DFT results

We ran r2SCAN+rVV10 on TlSi3As3 in P63/m and found that its magnetic moment is 0.00 μB/formula unit. We ran r2SCAN meta-GGA on K2Ni3SnF12 in R-3m (remark: another spin order may be lower) and found that its total magnetic moment is 2.00 μB per formula unit. When Ni2MnGa in I4/mmm is calculated with GGA-PBEsol, the total magnetic moment is 4.02 μB per formula unit. When Gd2NpO6 in Immm is calculated with r2SCAN meta-GGA (remark: the magnetic order is undecided), the total magnetic moment per formula unit is 15.00 μB.